GGA-PBEsol gives MnRhCoAl (P-43m) (remark: another spin order may be lower) a total magnetic moment of 4.29 μB/formula unit.